Simulation summary

crystal & symmetry & functional & result \\
\hline
intermetallic La2Pt4InAl3 & No. 115 & r²SCAN & plasma frequency 4.40 eV; rms Fermi velocity 4.74 ×10⁵ m/s; resistivity times mean free path 12.9 ×10⁻¹⁶ Ω m²; lowest plasma frequency 2.52 eV; highest plasma frequency 5.09 eV; resistivity times mean free path along best axis 9.69 ×10⁻¹⁶ Ω m² \\
Y4Pd12Zn & Im-3m & r²SCAN & plasma frequency 3.04 eV; rms Fermi velocity 6.42 ×10⁵ m/s; resistivity times mean free path 36.3 ×10⁻¹⁶ Ω m² \\